crystal & symmetry & theory & spin splitting at the conduction edge in HSE06 [meV] & band gap with spin-orbit coupling in HSE06 [eV] & spin splitting at the valence edge in HSE06 [meV] & linear coefficient of the valence edge's spin splitting in HSE06 [eV Å] & linear coefficient of the conduction edge's spin splitting in HSE06 [eV Å] & excess of the least direct gap over the band gap with spin-orbit coupling in HSE06 [eV] \\
\hline
Cs4Pb3F10 & I4/mmm & HSE06 with spin-orbit coupling & 0.000 & 3.09 & 0.000 & 0.00 & 0.00 & 0.00 \\